Simulation summary

## MgAu(110)/As₂Te₃(201) stack
r²SCAN+rVV10 results
shortest distance across: 2.52 Å
interface dipole: -0.328 eV

## NaTl2GaF6 (P-3m1)
PBEsol results
mean electron mass: 0.66 electron masses

## V₂Cr₂Si (R3̄m)
r2SCAN results
largest atomic moment: 1.83 μB
magnetisation: 0.00 T
size of the spin polarisation at Fermi level: 0.00 %
lead of parallel spins over the best other order: -67.3 meV per magnetic atom

## aluminum replacing silicon at the interface between type-A CoSi₂(111) and Si(111), 1.95×10¹⁴ per cm²
r2SCAN results
remark: the contact is strongly strained; an idealized interface; this method failed its lab check
segregation energy (from the interior of Si): -1.45 eV
segregation energy (from the interior of CoSi2): -0.50 eV
partition energy (inside CoSi2 less inside Si): -0.95 eV

## Pd₆Au₅Ge (Immm)
r2SCAN results
nearest neighbours (Pd–Ge): 2.50 Å
nearest neighbours (Pd–Au): 2.72 Å

## Rb₃Y₂PuTe₆ (C2/m)
r²SCAN+rVV10 results
mean electron mass: 15.00 electron masses

## amorphous Zr₀.₃₃₃₃O₀.₆₆₆₇, Y-for-Zr substitution, mean over sites
HSE06 results
remark: this method missed its lab check; a learned potential made the glass; only 3 of 6 sites gave a value
vertical level above valence band (charge 0 to -1): 2.64 eV
vertical level below conduction band (charge 0 to -1): 2.59 eV

## Zr3NiO (Cmcm), +1.5% biaxial strain in the (010) plane
MACE-MPA-0 (machine-learned potential) results
energy relative to the unstrained cell: 4.425 meV/atom
mean in-plane stress, positive in tension: 2.721 GPa